First-principles data

compound  symmetry  method  unit cell volume [Å³]  number of formula units Z  volume per atom [Å³]
In2Ga2P3Sb  Amm2  MACE-MPA-0 (machine-learned potential)  414.1  2  25.88